| Formula | Symmetry | System | Method | Remark | Result |
|---|---|---|---|---|---|
| Ti4CoNi | P4/mcc | - | r2SCAN | - | mean Bader charge (Ti) 0.90 e; mean Bader charge (Co) -1.93 e; mean Bader charge (Ni) -1.66 e |
| MgGa$_{4}$O$_{7}$ | C2/c | Li substitutional on Mg, growth conditions most conducive to defect formation | r2SCAN with HSE06 band edges | further charges may be stable | formation energy with Fermi level in mid gap 1.69 eV |